DFT results

| formula | space group | system | method | remark | result |
|---|---|---|---|---|---|
| Cu3TaTeSe2S | Cm | - | r2SCAN | - | wavenumber of the highest-lying longitudinal polar phonon 410 cm⁻¹ |
| Zr4CTe5 | C2/m | - | r2SCAN+rVV10 | - | unscreened free-electron (Drude) plasma energy 2.57 eV; minimum principal-axis bare plasma energy ħω_p,min 1.58 eV; lowest bulk plasmon energy 17.82 eV; solar absorptivity of the opaque material 58 %; light transmittance τv of a 10 nm layer 36 %; hyperbolic bandwidth 0.00 eV |
| ZnSb₂O₆ | P4₂/mnm | - | r2SCAN | - | bulk modulus K 197 GPa |
| Cu₃Ge (100)/4H SiC (101̄0) | - | - | r2SCAN+rVV10 with HSE06 band edges | this method failed a lab check: a barrier's change between two metals on one substrate | φBn 1.79 eV; φBp 1.35 eV |
| Pb₂MgSnS₄ | Pmm2 | - | PET-MAD-S 1.6 (machine-learned potential) | - | lowest Γ-point phonon frequency excluding acoustic modes (imaginary reported as negative) -94.84 cm⁻¹ |
| Ni₅Ga₂Al | Cmmm | - | r2SCAN | - | elastic shear modulus 79.7 GPa; E 210 GPa; ν 0.31; crystallographic density Dx 8.35 g/cm³; bulk modulus (K) 189 GPa; universal anisotropy 1.2 |
| BiCrSnO₆ | P4₂nm | - | r2SCAN+U shifted to the HSE06 gap | - | static refractive index n(0) 2.22; high-frequency relative permittivity 4.94; refractive index at 589 nm 2.35; long-wavelength refractive-index anisotropy 0.155; birefringence Δn at 589 nm 0.151; threshold energy for direct absorption of 1 per micrometer 2.68 eV |
| TiNbNi₂Cu | Ama2 | - | HISS | - | average DOS within approximately ±0.4 eV of the Fermi level 0.560 states/eV per atom |
| V4O9 | Cmmm | - | r2SCAN+U | - | saturation magnetization 0.14 T |
| HgMn₂UO₆ | R3 | - | r2SCAN+U+rVV10 | - | crystallographic density Dx 8.13 g/cm³; E_compound − E_competing phases 144 meV per atom |
| FeThCl₆ | C2/c | - | r2SCAN+U+rVV10 shifted to the HSE06 gap | - | refractive index at 589 nm for light polarized nearly perpendicular to the ab plane 1.82; nb(589 nm) 1.87; refractive index at 589 nm for light polarized at 8° to a 1.88 |
| FeGe₂O₄ | Imma | - | r2SCAN+U | - | TCW -31 K |
| La8As5P | I-4 | neutral La vacancy (3-fold site), 28-atom cell | vdW-DF3-opt1 | - | average DOS within approximately ±0.4 eV of the Fermi level 0.783 states/eV per atom |
| PbLaAlS₄ | P2₁/m | - | PET-MAD-S 1.6 (machine-learned potential) | - | lowest Γ-point phonon frequency excluding acoustic modes (imaginary reported as negative) -58.95 cm⁻¹ |
| Fe₅Co₃ | Cmmm | - | r2SCAN | - | bulk modulus K 203 GPa |
| ordered SiSe₀.₅S₁.₅ | Cm | point defect Al_Si | r2SCAN+rVV10 with HSE06 band edges | further charges may be stable | emission FWHM at room temperature for electron capture in charge state 0 0.35 eV |
| Y7ScO12 | C2/c | at 600 K | r2SCAN | - | phonon frequency below which 50% of the heat is carried 68 cm⁻¹; phonon frequency below which 90% of the heat is carried 141 cm⁻¹ |
| Ba₃TiO₅ | I4/mcm | - | DD-r2SCANH with spin-orbit coupling | - | Eg^dir − Eg (DD-r2SCANH) 0.01 eV |
| ordered Ba₀.₅Sr₀.₅Cl₂ | R3̄m | - | r2SCAN+rVV10 | - | V/N 30.1 Å³/atom |
| MgFe4Ga3 | R-3m | at 8 GPa | PBEsol | - | calculated VBM–CBM gap 0.00 eV |
| Pd₅Se₄ | P2₁/c | - | r2SCAN, from the Fermi surface | - | average unscreened plasma frequency 2.73 eV |
| hexagonal diamond Si | P63/mmc | -1% uniaxial strain along [0001] | WC | - | E_strain 1.245 meV per atom; uniaxial stress (+ tensile, − compressive) -1.980 GPa |
| Tl₂MoCl₂F₄ | C2/m | - | r2SCAN+U | - | hole effective mass along the b axis 1.1 mₑ; hole effective mass mh* at 4° from [001] 14 mₑ |
| CsV2TeO8 | P-3 | - | r2SCAN | - | EFG Vzz (Cs) 4.12 ×10²¹ V/m²; asymmetry parameter η of the Cs EFG tensor 0.00; magnitude of e²qQ/h at the Cs site 0.341 MHz; highest ν_NQR(Cs) 0.073 MHz; EFG Vzz (V) -1.33 ×10²¹ V/m²; asymmetry parameter η of the V EFG tensor 0.00 |
| YRu₂ | P6₃/mmc | - | r2SCAN | - | elastic shear modulus 40.3 GPa; E 112 GPa; ν 0.39; crystallographic density Dx 9.14 g/cm³; bulk modulus (K) 176 GPa; universal anisotropy 0.27 |
| BaNiGe2 | Cmcm | on the lattice of CaNiGe2 | HSE06 | - | average DOS within approximately ±0.2 eV of the Fermi level 0.408 states/eV per atom |
| W₂PtAg | Amm2 | - | HSE06 | doubtful: it includes the strain energy of another functional's geometry | formation enthalpy 0.44 eV/atom |
| Pb3Ge2Se2Te3 | Imm2 | - | HSE06 | - | calculated VBM–CBM gap 0.84 eV |
| C17H17BrClNO3 | P-1 | - | r2SCAN+rVV10 | - | m*h (2° off [110]) 13 mₑ |
| GeTeSe glass (atomic ratio Ge:Te:Se = 39:21:40) | - | - | r2SCAN+rVV10 | a learned potential made the glass; this method failed its lab check; its conductivities tend to be low | harmonic (Allen-Feldman) thermal conductivity at 100 K 0.136 W m⁻¹ K⁻¹; harmonic (Allen-Feldman) thermal conductivity at 150 K 0.144 W m⁻¹ K⁻¹; harmonic (Allen-Feldman) thermal conductivity at 200 K 0.147 W m⁻¹ K⁻¹; harmonic (Allen-Feldman) thermal conductivity at 250 K 0.149 W m⁻¹ K⁻¹; harmonic (Allen-Feldman) thermal conductivity at 400 K 0.151 W m⁻¹ K⁻¹; harmonic (Allen-Feldman) thermal conductivity at 500 K 0.151 W m⁻¹ K⁻¹ |
| W₅Mo₄ | I4/mmm | ε_biax = -2% in the (100) plane | EAM (force field) | - | lowest Γ-point phonon frequency excluding acoustic modes (imaginary reported as negative) 115.1 cm⁻¹ |
| SrPt2Cd4 | P42/mnm | neutral Sr vacancy, 28-atom cell, from the pure elements | SevenNet-0 (machine-learned potential) | - | formation energy 3.03 eV |